With r2SCAN+rVV10, we obtain for AlGa₂Ca₈ (C2/m, No. 12) an elongation of the Wulff shape of 1.04, a flatness of the equilibrium crystal habit of 1.078, a Wulff area fraction of the main facet family of 25 %, a Wulff-averaged surface energy of 0.73 J/m^2, a formation energy E_f of 5 nm NPs of -0.110 eV/atom and a sphericity Ψ of the equilibrium particle shape of 0.94.
Calculations on SnTa₁₅GeC₁₄ (P2₁/m, No. 11) with DFT-r2SCAN yield an elongation of the Wulff shape of 1.21, a flatness of the equilibrium crystal habit of 12.65, a Wulff area fraction of the main facet family of 88 %, a Wulff-averaged surface energy of 0.43 J/m^2 and a sphericity Ψ of the equilibrium particle shape of 0.36.
With r2SCAN+rVV10, we obtain for Hf₅ScN₄ (C2/m, No. 12) an elongation of the Wulff shape of 1, a flatness of the equilibrium crystal habit of 1.03, a Wulff area fraction of the main facet family of 55 %, a Wulff-averaged surface energy of 2.065 J/m^2, a formation energy E_f of 5 nm NPs of -1.406 eV/atom and a sphericity Ψ of the equilibrium particle shape of 0.86.
Calculations on NiAs-type TiAs (P63/mmc) with r2SCAN+rVV10 yield an elongation of the Wulff shape of 1.12, a flatness of the equilibrium crystal habit of 1, a Wulff area fraction of the main facet family of 29 %, a Wulff-averaged surface energy of 1.60 J/m^2, a formation energy E_f of 5 nm NPs of -0.854 eV/atom and a sphericity Ψ of the equilibrium particle shape of 0.96.
With DFT-r2SCAN, we obtain for RuSrLi₂Si (Cmcm, No. 63) an elongation of the Wulff shape of 1, a flatness of the equilibrium crystal habit of 2.68, a Wulff area fraction of the main facet family of 52 %, a Wulff-averaged surface energy of 0.58 J/m^2, a formation energy E_f of 5 nm NPs of -0.212 eV/atom and a sphericity Ψ of the equilibrium particle shape of 0.80.
Calculations on Mn₄AgSe₈ (F4̄3m, No. 216) with DFT-r2SCAN yield an elongation of the Wulff shape of 1, a flatness of the equilibrium crystal habit of 1, a Wulff-averaged surface energy of 0.24 J/m^2 and a formation energy E_f of 5 nm NPs of -0.569 eV/atom.
Calculations on K₂GeAs₂ (Ibam, No. 72) with r2SCAN+rVV10 yield an elongation of the Wulff shape of 1.45, a flatness of the equilibrium crystal habit of 1.17, a Wulff area fraction of the main facet family of 27 %, a Wulff-averaged surface energy of 0.36 J/m^2, a formation energy E_f of 5 nm NPs of -0.423 eV/atom and a sphericity Ψ of the equilibrium particle shape of 0.91.
Calculations on SnAlTi₆ (P6̄m2, No. 187) with DFT-r2SCAN yield an elongation of the Wulff shape of 1.04, a flatness of the equilibrium crystal habit of 1, a Wulff-averaged surface energy of 1.93 J/m^2, a formation energy E_f of 5 nm NPs of -0.036 eV/atom and a sphericity Ψ of the equilibrium particle shape of 0.95.
With DFT-r2SCAN, we obtain for Co₆Fe₅Ge (Immm, No. 71) an elongation of the Wulff shape of 1.04, a flatness of the equilibrium crystal habit of 1.04, a Wulff-averaged surface energy of 2.48 J/m^2, a formation energy E_f of 5 nm NPs of 0.015 eV/atom and a sphericity Ψ of the equilibrium particle shape of 0.95.
Calculations on Zr₃GeO₈ (I4̄2m, No. 121) with r2SCAN+rVV10 yield an elongation of the Wulff shape of 1, a flatness of the equilibrium crystal habit of 1.1, a Wulff area fraction of the main facet family of 33 %, a Wulff-averaged surface energy of 1.78 J/m^2, a formation energy E_f of 5 nm NPs of -3.186 eV/atom and a sphericity Ψ of the equilibrium particle shape of 0.96.